Calculated properties

crystal & symmetry & method & phonon energy below which half of the resistivity at 77 K lies [meV] \\
\hline
SrPtGe & #198 & DFT-r2SCAN & 9.7 \\
NdMg$_{12}$ & #139 & DFT-r2SCAN & 13 \\
Ca$_3$Rh$_8$B$_6$ & #69 & DFT-r2SCAN & 16 \\
LaPt$_2$B & #180 & DFT-r2SCAN & 8.1 \\
TiAl2 & I41/amd & DFT-r2SCAN & 24 \\
SrAg$_2$Al$_5$ & #71 & DFT-r2SCAN & 11 \\
ScNiSi & #62 & DFT-r2SCAN & 17 \\
Hf5ZnSb3 & P63/mcm & DFT-r2SCAN & 11 \\